BiLa2 in I4/mmm, no. 139 | PBEsol | N(E) within ~0.4 eV of E_F 1.193 states/eV per atom
CrAlO3 in R3c, no. 161, transition: Curie | r²SCAN+U fit to orders, Monte Carlo | T_C (energy-mapping method) 68 K
YTlSe2 in I4/mcm, no. 140 | LDA (remark: doubtful: it includes the strain energy of another functional's geometry) | formation energy per atom -1.08 eV per atom
VMgO3 in Cmcm, no. 63 | r2SCAN | calculated density 2.95 g cm⁻³ | energy above the lowest-energy combination of other phases -1 meV per atom | cohesive energy (E_coh) 5.80 eV per atom
w-BN in P6_3mc, no. 186, (11-20)-plane biaxial strain: +1.6%, cell clamped out of plane | PBEsol | nearest-neighbor distance averaged over all atoms 1.569 Å | minimum first-shell coordination distance d_min of B 1.569 Å | maximum first-shell B–neighbour separation r_max 1.601 Å
Ni3O6H2 in P-1, no. 2 | r²SCAN+rVV10 | max. atomic moment 0.87 Bohr magnetons | magnetisation μ_0M 0.24 T | absolute spin polarisation at the Fermi level 100 % | energy of the lowest non-ferromagnetic order relative to the ferromagnetic state 4 meV per magnetic atom
AgNa2F6 in P4_2/mnm, no. 136 | r2SCAN (remark: the magnetic order is undecided) | max. atomic moment 0.40 Bohr magnetons | magnetisation μ_0M 0.09 T | energy of the lowest non-ferromagnetic order relative to the ferromagnetic state 0.0 meV per magnetic atom
RuLiO2 in Pnnm, no. 58 | r2SCAN | V/N 8.7 Å3/atom